DFT results

[r2SCAN+rVV10] strontium hafnium telluride (SrHfTe3) in C2/m: elastic constant (C46) = 5.2 GPa
[r2SCAN+U] spinel Cr2HgO4: elastic constant (C11) = 224 GPa, elastic constant (C12) = 158 GPa, elastic constant (C44) = 69.3 GPa
[r²SCAN] intermetallic Ba8In in I4/mmm: elastic constant (C11) = 11.8 GPa, elastic constant (C12) = 7.5 GPa, elastic constant (C13) = 7.1 GPa, elastic constant (C33) = 19.1 GPa, elastic constant (C44) = 9.7 GPa, elastic constant (C66) = 9.4 GPa
[r²SCAN] intermetallic ZrSn3 in Cmcm: elastic constant (C11) = 122 GPa, elastic constant (C12) = 44.4 GPa, elastic constant (C13) = 69.1 GPa, elastic constant (C22) = 139 GPa, elastic constant (C23) = 47.7 GPa, elastic constant (C33) = 133 GPa
[r²SCAN] MgNi2In2 in Pmmn: elastic constant (C44) = 44.3 GPa, elastic constant (C55) = 45.3 GPa, elastic constant (C66) = 32.7 GPa
[r²SCAN] intermetallic TaCoGa5 in P4/mmm: elastic constant (C11) = 201 GPa, elastic constant (C12) = 92.2 GPa, elastic constant (C13) = 105 GPa, elastic constant (C33) = 231 GPa, elastic constant (C44) = 56.4 GPa, elastic constant (C66) = 42.4 GPa
[r2SCAN+rVV10] Zr4GeTe4 in C2/m: elastic constant (C46) = -11.6 GPa
[r²SCAN] ZrFeAl in Imma: elastic constant (C44) = 95.0 GPa, elastic constant (C55) = 83.9 GPa, elastic constant (C66) = 79.3 GPa